First-principles data

Task: estimate the r2SCAN+rVV10 result for SnMgCs₂S₄ (space group I4̄, no. 82).
Answer: theoretical minimum direct band gap with spin-orbit coupling 3.06 eV